DFT-r2SCAN gives Al₃MgCa₂ in R3̄m, rhombohedral a cell volume V (hexagonal axes, 18 atoms) of 407.3 Å³ and a volume per atom of 22.63 Å³.